Within PET-MAD-S 1.6 (machine-learned potential), BaCa2F6 (barium calcium fluoride) (Immm, #71) is found to have a mean atomic volume of 15.5 Å3/atom. Within DFT-LDA, CMo2 (P-3m1, #164) is found to have a mean atomic volume of 12.1 Å3/atom.